Calculated properties

r2SCAN with HSE06 band edges run on α-aluminium oxide, interstitial B atom (B_i) (remark: further charges may be stable) finished: no. of unpaired e⁻ (charge +3) = 0.00, no. of unpaired e⁻ (charge +2) = 1, no. of unpaired e⁻ (charge +1) = 0.00
r2SCAN with HSE06 band edges run on Ag2BeSnS4 in No. 82, N atom occupying a S lattice site (N_S) finished: no. of unpaired e⁻ (charge 0) = 1, no. of unpaired e⁻ (charge -1) = 0.00
r2SCAN+rVV10 with HSE06 band edges run on Y3Au3Bi4 in No. 220, Sn atom occupying a Bi lattice site (Sn_Bi) finished: no. of unpaired e⁻ (charge 0) = 1, no. of unpaired e⁻ (charge -1) = 0.00
r2SCAN with HSE06 band edges run on Ag3PSe4 in No. 31, N atom occupying a Se lattice site (N_Se), site 2a at 0 0.81 0.07 (remark: further charges may be stable) finished: no. of unpaired e⁻ (charge 0) = 1, no. of unpaired e⁻ (charge -1) = 0.00
r2SCAN with HSE06 band edges run on AlVO4 (aluminum orthovanadate) in No. 12, Cl atom occupying an O lattice site (Cl_O), site 4i at 0.14 0 0.01 (remark: further charges may be stable) finished: no. of unpaired e⁻ (charge +1) = 0.00, no. of unpaired e⁻ (charge 0) = 1